{"formula": "Li2AtBr", "sg": "P3m1", "xc": "r2SCAN+rVV10", "energy above hull [meV/atom]": 34, "density [g/cm³]": 4.24, "formation energy with spin-orbit coupling [eV/atom]": -1.345}
{"formula": "thallium strontium neptunium fluoride Tl₂SrNpF₈", "sg": "Pmmm", "xc": "r2SCAN+U", "energy above hull [meV/atom]": 24, "density [g/cm³]": 6.83}
{"formula": "silver chromium niobium sulfide Ag₂Cr₃NbS₈", "sg": "P1", "xc": "r²SCAN", "energy above hull [meV/atom]": 19, "cohesive energy [eV/atom]": 4.16, "density [g/cm³]": 4.11}
{"formula": "Ag3 Cl2 F6 U1", "sg": "C2/m", "xc": "r2SCAN+U", "energy above hull [meV/atom]": 38, "density [g/cm³]": 5.24}